First-principles data

ScOsGe [P-62m] by r²SCAN -> G 100 GPa, elastic modulus (E) 254 GPa, Poisson's ratio 0.26, ρ_calc 10.6 g/cm³, bulk modulus B 175 GPa, universal elastic anisotropy (AU) 0.80
PdPtAgAu [R3m] by r²SCAN -> G 47.8 GPa, elastic modulus (E) 131 GPa, Poisson's ratio 0.37, ρ_calc 15.6 g/cm³, bulk modulus B 173 GPa, universal elastic anisotropy (AU) 0.90
Li2BaGeSe4 [I-42m] by r²SCAN -> G 19 GPa, elastic modulus (E) 49 GPa
Ba3CdRuO6 [R-3c] by r²SCAN -> G 40.6 GPa, elastic modulus (E) 108 GPa, Poisson's ratio 0.33, ρ_calc 6.75 g/cm³, bulk modulus B 104 GPa, universal elastic anisotropy (AU) 0.46
MgZr3PdPt2In2 [Amm2] by r²SCAN -> G 52.2 GPa, elastic modulus (E) 139 GPa, Poisson's ratio 0.33, ρ_calc 9.80 g/cm³, bulk modulus B 134 GPa, universal elastic anisotropy (AU) 1.1
PdAuRe2N4 [Pmma] by r²SCAN -> G 128 GPa, elastic modulus (E) 334 GPa
Cd3BeCr8S16 [P6_3mc] by r²SCAN -> G 37 GPa, elastic modulus (E) 98 GPa
TiIrGa2 [Cmcm] by r²SCAN -> G 44.2 GPa, elastic modulus (E) 121 GPa, Poisson's ratio 0.37, ρ_calc 10.1 g/cm³, bulk modulus B 156 GPa, universal elastic anisotropy (AU) 1.9
Nd3TaO7 [Cmcm] by r²SCAN -> G 86.3 GPa, elastic modulus (E) 220 GPa, Poisson's ratio 0.27, ρ_calc 7.53 g/cm³, bulk modulus B 161 GPa, universal elastic anisotropy (AU) 0.09
CaLaPd6 [P-6m2] by r²SCAN -> G 32.3 GPa, elastic modulus (E) 88.0 GPa, Poisson's ratio 0.36, ρ_calc 9.40 g/cm³, bulk modulus B 106 GPa, universal elastic anisotropy (AU) 0.13
Nd5Ni6In11 [Cmmm] by r²SCAN -> G 44.2 GPa, elastic modulus (E) 113 GPa, Poisson's ratio 0.28, ρ_calc 8.30 g/cm³, bulk modulus B 84.8 GPa, universal elastic anisotropy (AU) 0.04
CdZn3O4 [P3m1] by r²SCAN -> G 31 GPa, elastic modulus (E) 87 GPa
Mg2Ir3Sn [Cmmm] by r²SCAN -> G 98.1 GPa, elastic modulus (E) 249 GPa, Poisson's ratio 0.27, ρ_calc 13.4 g/cm³, bulk modulus B 180 GPa, universal elastic anisotropy (AU) 0.23
CaLa2F8 [C2/m] by r²SCAN -> G 40.1 GPa, elastic modulus (E) 104 GPa, Poisson's ratio 0.30, ρ_calc 5.28 g/cm³, bulk modulus B 80.3 GPa, universal elastic anisotropy (AU) 1.1
NbFeGe [Pnma] by r²SCAN -> G 84 GPa, elastic modulus (E) 216 GPa
La5AgGa4 [P4/mmm] by r²SCAN -> G 25.9 GPa, elastic modulus (E) 67.3 GPa, Poisson's ratio 0.30, ρ_calc 6.65 g/cm³, bulk modulus B 55.2 GPa, universal elastic anisotropy (AU) 0.89
Rh5PtGa6 [Immm] by r²SCAN -> G 68.9 GPa, elastic modulus (E) 186 GPa, Poisson's ratio 0.35, ρ_calc 11.3 g/cm³, bulk modulus B 206 GPa, universal elastic anisotropy (AU) 0.79
Ta2NbWCo2 [Fmm2] by r²SCAN -> G 95.0 GPa, elastic modulus (E) 253 GPa, Poisson's ratio 0.33, ρ_calc 14 g/cm³, bulk modulus B 249 GPa, universal elastic anisotropy (AU) 0.25
LaVN2 [C2] by r²SCAN -> G 60.4 GPa, elastic modulus (E) 158 GPa, Poisson's ratio 0.31, ρ_calc 6.01 g/cm³, bulk modulus B 135 GPa, universal elastic anisotropy (AU) 0.16
tungsten disilicide [C222] by r²SCAN -> G 196 GPa, elastic modulus (E) 460 GPa; vs experimental value: WSi2 (I4/mmm): shear modulus = 204 GPa, Young's modulus = 468 GPa
TaMoB3 [Cmcm] by r²SCAN -> G 219 GPa, elastic modulus (E) 534 GPa, Poisson's ratio 0.22, ρ_calc 10.7 g/cm³, bulk modulus B 317 GPa, universal elastic anisotropy (AU) 0.13
Ag2InAsSe4 [P1] by r2SCAN+rVV10 -> G 17.7 GPa, elastic modulus (E) 46.4 GPa, Poisson's ratio 0.31, ρ_calc 6.59 g/cm³, bulk modulus B 39.3 GPa, universal elastic anisotropy (AU) 0.43
Mn2InN [I4/mmm] by r²SCAN -> G 45 GPa, elastic modulus (E) 114 GPa
WMoO6 [Fm-3m] by r2SCAN+U -> G 128 GPa, elastic modulus (E) 325 GPa